DFT results

With r2SCAN + SOC, we obtain for electrons in SrZn2Sb2 (space group P-3m1) (remark: The undoped crystal's own electrons and holes change the coefficient by 10 μV/K or more up to 10¹⁹ per cm³ at 300 K, up to 10¹⁹ at 600 K and up to 10²⁰ at 900 K, and the second set's often at heavier doping and lower temperature too. Those values hang on the overlap, and on giving electrons and holes the same relaxation time. r2SCAN can close a real gap. HSE06 gives these bands a gap of 0.13 eV) a Seebeck coefficient at 600 K and a carrier concentration of 1e+18 cm⁻³ of -41 μV K⁻¹, a Seebeck coefficient at 600 K and a carrier concentration of 1e+19 cm⁻³ of -50 μV K⁻¹ and a Seebeck coefficient at 600 K and a carrier concentration of 1e+20 cm⁻³ of -60 μV K⁻¹.
Calculations on Cu3FeSe4 (space group P-43m) with r²SCAN yield a C11 of 59.7 GPa, a C12 of 22.6 GPa and a C44 of 18.0 GPa.
Calculations on LiCoMnO4 (space group Imma) with r2SCAN+U yield a c-axis hole effective mass of 2.0 mₑ, an effective hole mass parallel to a of 2.5 mₑ and a hole mass along the b-axis of 6.1 mₑ.
With r²SCAN, we obtain for a (10-11)-oriented surface of CaY3 (space group P6_3/mmc) (8.5 Å film) a mean NN distance of 3.486 angstrom, a slab thickness between the outermost nuclei of 7.356 angstrom and a smallest interatomic separation of 3.432 angstrom.
With r2SCAN+D3(BJ), we obtain for NS2 (space group P-1) (at 4.5 GPa) a bulk elastic modulus of 57 GPa.
Calculations on Ta2CoAu (space group P4mm) with r²SCAN yield a bulk elastic modulus of 217 GPa.
With r²SCAN, we obtain for VWRhIr (space group I-4m2) a ρλ figure of merit along the worst transport axis of 10.2 ×10⁻¹⁶ Ω m².
With r2SCAN+rVV10, we obtain for Ba2YInSe5 (space group Cmc2_1) (at 600 K) a median vg of heat-carrying phonons along the direction of lowest κ of 1.3 km/s and a median lifetime of heat-carrying phonons along the direction of lowest thermal conductivity of 8.7 ps.